Calculations on Na₂O₃S (P3̄, trigonal) with r²SCAN yield a quadrupole coupling size (O) of 7.54 MHz and a highest NQR line (O) of 2.26 MHz.
With r²SCAN, we obtain for intermetallic CaMg₆Ga (Amm2, orthorhombic) a quadrupole coupling size (Ga) of 26.7 MHz and a highest NQR line (Ga) of 14.0 MHz.
With r²SCAN, we obtain for intermetallic MgZrIr₄Zn₂ (P4/mmm, tetragonal) a quadrupole coupling size (Zr) of 0.890 MHz and a highest NQR line (Zr) of 0.267 MHz.
Calculations on BaCa2MgZn4 (R-3m) with r²SCAN yield a quadrupole coupling size (Ca) of 2.48 MHz, a highest NQR line (Ca) of 0.532 MHz, a field gradient Vzz (Mg) of -0.29 ×10²¹ V/m², a field gradient's asymmetry (Mg) of 0.00, a quadrupole coupling size (Mg) of 1.40 MHz and a highest NQR line (Mg) of 0.420 MHz.
With r²SCAN, we obtain for the magnesium gallium fluoride MgGa₂F₆ (C2/c, monoclinic) a quadrupole coupling size (Ga) of 42.4 MHz and a highest NQR line (Ga) of 22.2 MHz.
With r2SCAN+U+rVV10, we obtain for CoO₈S₂ (C2/m, monoclinic) a quadrupole coupling size (S) of 8.43 MHz and a highest NQR line (S) of 4.22 MHz.
With r2SCAN+rVV10, we obtain for the rubidium bismuth neptunium sulfide Rb₃Bi₃NpS₈ (R3̄m, rhombohedral) a quadrupole coupling size (Bi) of 59.7 MHz and a highest NQR line (Bi) of 9.31 MHz.
With r²SCAN, we obtain for intermetallic Sr₂CaPt₇Al₂ (R3̄m, rhombohedral) a quadrupole coupling size (Ca) of 1.87 MHz, a highest NQR line (Ca) of 0.401 MHz, a field gradient Vzz (Al) of -3.06 ×10²¹ V/m², a field gradient's asymmetry (Al) of 0.00, a quadrupole coupling size (Al) of 10.9 MHz and a highest NQR line (Al) of 3.26 MHz.
Calculations on intermetallic Ti₄PdAl (P4/mmm, tetragonal) with r²SCAN yield a quadrupole coupling size (Al) of 2.53 MHz and a highest NQR line (Al) of 0.758 MHz.
With r²SCAN, we obtain for intermetallic Ca₅Cu₂In (I4/mcm, tetragonal) a quadrupole coupling size (In) of 22.6 MHz and a highest NQR line (In) of 3.76 MHz.
Calculations on intermetallic HfMo₂ (I4/mmm, tetragonal) with r²SCAN yield a quadrupole coupling size (Mo) of 1.33 MHz and a highest NQR line (Mo) of 0.398 MHz.
Calculations on AlNOSr (Pca2₁, orthorhombic) with r²SCAN yield a quadrupole coupling size (Al) of 6.79 MHz, a highest NQR line (Al) of 1.88 MHz, a field gradient Vzz (O) of 1.47 ×10²¹ V/m², a field gradient's asymmetry (O) of 0.55, a quadrupole coupling size (O) of 0.910 MHz and a highest NQR line (O) of 0.259 MHz.
With r²SCAN, we obtain for intermetallic CuAu₅Ga₂ (Pbam, orthorhombic) a quadrupole coupling size (Ga) of 36.0 MHz and a highest NQR line (Ga) of 18.3 MHz.
With r²SCAN, we obtain for PdCuGe (C2/m) a quadrupole coupling size (Cu) of 6.99 MHz, a highest NQR line (Cu) of 3.65 MHz, a field gradient Vzz (Ge) of 7.33 ×10²¹ V/m², a field gradient's asymmetry (Ge) of 0.69, a quadrupole coupling size (Ge) of 34.7 MHz and a highest NQR line (Ge) of 5.56 MHz.
Calculations on C₃H₁₀BaNO₉P₃ (P1̄, triclinic) with r2SCAN+rVV10 yield a quadrupole coupling size (N) of 0.977 MHz and a highest NQR line (N) of 0.772 MHz.
With r2SCAN+rVV10, we obtain for the aluminum bismuth antimonide Al₂BiSb (I4̄2d, tetragonal) a quadrupole coupling size (Bi) of 4.32 MHz, a highest NQR line (Bi) of 0.720 MHz, a field gradient Vzz (Sb) of 0.28 ×10²¹ V/m², a field gradient's asymmetry (Sb) of 0.00, a quadrupole coupling size (Sb) of 3.69 MHz and a highest NQR line (Sb) of 1.11 MHz.